Q: What does DFT (r2SCAN) give for Br$_{3}$ClGeRb$_{2}$ (Immm) (on the lattice of Cs2GeClBr3)?
A: The calculated smallest valence-to-conduction band gap at the same k-point is 1.542 eV.

Q: What does optB88-vdW give for NiAs-type IrSn?
A: The bulk modulus B$_{0}$ is 158 GPa.

Q: What does DFT (r2SCAN) give for Y3CBi (Pm-3m)?
A: The shear modulus is 55 GPa and the modulus of elasticity in tension is 134 GPa.

Task: estimate the r2SCAN+rVV10 result for CrSbSe$_{3}$ (chromium antimony triselenide) (Pnma) (at 600 K).
Answer: phonon thermal conductivity along the a axis 0.72 W/m·K, lattice contribution to the b-axis thermal conductivity 2.1 W/m·K and LTC along the c-axis 0.51 W/m·K

Task: estimate the r2SCAN+D3(BJ) result for SnS$_{2}$ (tin disulfide) (R$\bar{3}$m).
Answer: atomic volume 23 Å3/atom

Task: estimate the hybrid DFT (HSE06) result for a K-on-Ba substitution in As$_{2}$Ba$_{2}$Mg (Cmc2$_{1}$) (site 4a at 0 0.2 0.33).
Answer: (0/-) thermodynamic transition level above the valence band edge 0.03 eV and (0/-) thermodynamic transition level below the conduction band edge 1.43 eV

Q: What does r2SCAN+U give for Ca$_{5}$Mn$_{7}$O$_{24}$Sr$_{3}$Ti (Cm)?
A: The ΔE$_{hull}$ is 38 meV atom⁻¹ and the mass per unit volume is 4.96 g/cc.

Q: What does DFT (r2SCAN) give for Ag2Pt2O7 (Fd-3m)?
A: The CIELAB lightness is 54, the colour parameter a* is 15, the CIELAB b* is 5 and the chroma in the CIE L*a*b* colour space is 16.

Task: estimate the DFT (r2SCAN) result for Co4NiRh (P-1).
Answer: Fermi-level density of states 0.90 per eV per atom

Task: estimate the hybrid DFT (HSE06) result for Mg on Al's site in InGaAlSb3 (Imm2).
Answer: (0/-) thermodynamic transition level above the valence band edge 0.02 eV and (0/-) thermodynamic transition level below the conduction band edge 0.93 eV

Task: estimate the DFT (r2SCAN) result for AlCa$_{3}$O (Pm$\bar{3}$m).
Answer: unscreened Drude plasma energy 3.61 eV, energy of the lowest-lying plasmon 1.20 eV, energy width of the transparent range above the plasmon 0.00 eV, solar absorptance α$_{s}$ (opaque) 61 %, daylight transmittance of a 10 nm film 49 % and average imaginary part of the interband relative permittivity (800–2500 nm) 1.9

Q: What does DFT (r2SCAN) give for InNiY$_{4}$ (F$\bar{4}$3m)?
A: The unscreened Drude plasma energy is 1.50 eV, the energy of the lowest-lying plasmon is 12.39 eV, the solar absorptance α$_{s}$ (opaque) is 45 %, the daylight transmittance of a 10 nm film is 21 % and the average imaginary part of the interband relative permittivity (800–2500 nm) is 34.